Simulation summary

| crystal | symmetry | case | theory | result |
|---|---|---|---|---|
| Hf3Fe4Ge4 | Immm | - | r²SCAN | per-atom electron population of the occupied Ge(4p) states 3.2; occupied Ge 4p band center relative to the Fermi level -3.75 eV |
| Bi2Sr5Te2S6 | P-3m1, #164 | evaluated at temperature T = 600 K | r2SCAN+rVV10 | third-order anharmonic force in classically sampled thermal configurations as a percent of the harmonic force 28; four-phonon percentage of the total scattering rate of heat-carrying phonons 15; coherence contribution to lattice thermal conductivity in percent 16 |
| Ta2Zr | Fd-3m, #227 | - | r²SCAN | Re(ε) at 633 nm 5.9; imaginary permittivity ε″ at 633 nm 25 |
| NaCs3Ge4 | Cmcm, #63 | - | r²SCAN | calculated band gap E_g 1.35 eV |
| Co4GeC13O13 | P-1, #2 | - | HSE | calculated direct band gap 3.18 eV |
| Zn3Cu8 | C2/m, #12 | - | r²SCAN | reflectance dip wavelength 420 nm; dip reflectance 40 % |
| Al3PAs2 | I-4m2 | +1.6% biaxial strain in the (110) plane, other dimensions held | GGA-PBEsol | lowest q = 0 optical phonon frequency ν_opt (minus sign if imaginary) 91.07 cm^-1 |
| Pd2Tl | Pnma | - | r²SCAN | second-order elastic constant C44 40.1 GPa; second-order elastic constant C55 15.6 GPa; second-order elastic constant C66 42.0 GPa |